Ga10WO15Se2 (Pm, #6)
functional: HSE06+D3
unit cell volume: 638.4 Å³
number of formula units Z: 2